* tetragonal TaCuRhZn (I4̄m2): DFT (PBEsol) unit cell volume 111.7 Å³, number of formula units Z 2, volume per atom 13.96 Å³
* MAX-phase Ta₂GaC: MS-PBEl volume of the conventional unit cell (8 atoms) 113.2 Å³
* orthorhombic CdZn₃Se₃Te (Pmm2): Stillinger-Weber (force field) cell volume V 203.1 Å³, number of formula units Z 1
* orthorhombic W₂IrRh (Pmm2): mBEEF volume of the conventional unit cell 57.28 Å³, number of atoms in the cell 4
* tetragonal SrO₂ (P4₂/mnm): DFT (LDA) cell volume V 86.14 Å³, number of formula units Z 2, volume per atom 14.36 Å³
* tetragonal CaPd₂Si₂ (I4/mmm): DFT (r2SCAN) volume of the conventional unit cell 173.9 Å³, number of formula units Z 2
* rhombohedral Y₂Ir₃Al (R3̄m): DFT (r2SCAN) volume of the unit cell (hexagonal axes) 320.8 Å³, number of formula units Z 3, volume per atom 17.82 Å³
* trigonal TaCo₃Ga₂ (P3̄m1): DFT (r2SCAN) cell volume V 75.06 Å³, number of atoms in the cell 6, volume per atom 12.51 Å³
* orthorhombic CoPt₂Ni (Pmmm): EAM (force field) unit cell volume (4 atoms) 51.01 Å³
* hexagonal AgCl (P6₃mc): vdW-DF3-opt1 conventional cell volume 102.3 Å³, number of atoms in the cell 4, volume per atom 25.58 Å³
* tetragonal MgMo₅Zn₄Al₁₀ (I4/m): DFT (r2SCAN) unit cell volume 592.8 Å³, number of formula units Z 2
* zero-dimensional perovskite Cs₄PbBr₆ (R3̄c): DFT (PBE) volume of the unit cell (hexagonal axes) 3009 Å³, number of atoms in the cell 66, volume per atom 45.59 Å³
* tetragonal NaGaO₂ (I4̄2d): hybrid DFT (HSE06) volume of the conventional unit cell (16 atoms) 209.1 Å³, volume per atom 13.07 Å³
* monoclinic ErYO₂Te (P2₁/m): DFT (r2SCAN) volume of the conventional unit cell (Z = 2) 199.8 Å³
* orthorhombic Ba₂CdBi₂ (Cmc2₁): MACE-MPA-0 (machine-learned potential) volume of the conventional unit cell (Z = 4) 819.7 Å³
* triclinic LiMgRh₂Zn₂ (P1): DFT (r2SCAN) volume of the unit cell 166.0 Å³, number of atoms in the cell 12
* orthorhombic Li₂VBr₄ (Cmmm): r2SCAN+U unit-cell volume 328.2 Å³, number of formula units Z 2
* monoclinic Cd₂Hg₃ZnS₆ (Cm): hybrid DFT (HSE06) conventional cell volume 593.9 Å³, number of formula units Z 2, volume per atom 24.74 Å³
* AlIn2Ga3Sb6 (C222): SevenNet-0 (machine-learned potential) unit cell volume (Z = 2) 617.7 Å³, volume per atom 25.74 Å³
* rhombohedral Fe₂Co₂Ga (R3̄m): DFT (LDA) cell volume V (hexagonal axes) 161.6 Å³, number of atoms in the cell 15
* monoclinic InGaAs₂ (Cm): hybrid DFT (HSE06) unit cell volume 410.2 Å³, number of atoms in the cell 16
* tetragonal SrAu₂ (I4₁/amd): DFT (r2SCAN) unit-cell volume 317.0 Å³, number of formula units Z 4
* monoclinic Sc₆Se₅S (C2/m): DFT (r2SCAN) cell volume V (Z = 2) 481.8 Å³, volume per atom 20.08 Å³
* L12 TiPd3 (Pm-3m): revPBE cell volume (Z = 1) 61.49 Å³
* monoclinic ScYN₂ (C2/m): DFT (PBE) cell volume V (Z = 6) 315.5 Å³, volume per atom 13.15 Å³
* cubic WRuGe₂ (Fm3̄m): DFT (PBEsol) unit cell volume (16 atoms) 228.3 Å³, volume per atom 14.27 Å³
* In3GaAs3Sb (R3m): DFT (PBEsol) unit cell volume (hexagonal axes) 678.7 Å³, number of formula units Z 3
* Li8Au (I4/mmm): DFT (PBEsol) conventional cell volume (18 atoms) 315.4 Å³, volume per atom 17.52 Å³
* beta'-Mo₉O₂₆: r2SCAN+U cell volume 1002 Å³, number of atoms in the cell 70
* trigonal V₂CN (P3̄m1): CHGNet 0.3.0 (machine-learned potential) conventional cell volume 70.20 Å³, number of atoms in the cell 8
* Cd4SeSTe2 (Aem2): PET-MAD-S 1.6+D3(BJ) (machine-learned potential) cell volume 971.2 Å³, number of formula units Z 4
* cubic V₃Fe₃C (Fd3̄m): DFT (r2SCAN) unit cell volume (112 atoms) 1280 Å³, volume per atom 11.43 Å³